Calculated properties

WC run on ordered AlP0.75As0.25 (space group Pm) finished: unit cell volume = 170.5 Å³, number of atoms in the cell = 8
DFT (PBEsol) run on AuLaO3 (space group R-3c) finished: unit cell volume (hexagonal axes, 30 atoms) = 408.7 Å³, volume per atom = 13.62 Å³